formula; symmetry; system; method; result
Sr2YCu3O6; P4/mmm, #123; -; r2SCAN+U; "field gradient Vzz (Sr) 6.58 ×10²¹ V/m²; field gradient's asymmetry (Sr) 0.00; quadrupole coupling size (Sr) 48.6 MHz; highest NQR line (Sr) 8.09 MHz; field gradient Vzz (Y) -2.87 ×10²¹ V/m²; field gradient's asymmetry (Y) 0.00"
MnFeNi4GaSi; P4/mmm; 3 + 3 superlattice; MACE-MPA-0 (machine-learned potential); volume 12 Å³/atom
ScPdPtIn; F-43m, #216; -; DFT-r2SCAN; "interband ε2 (0.5 eV) 62; interband ε2 (0.75 eV) 45; interband ε2 (1 eV) 17; interband ε2 (1.25 eV) 22; interband ε2 (1.5 eV) 13; interband ε2 (2 eV) 6.5"
Ba2PtSn2; C2/m, #12; -; DFT-r2SCAN; "electrons per atom (filled shells, Sn 5p) 3.4; band centre from the Fermi level (filled shells, Sn 5p) -2.01 eV"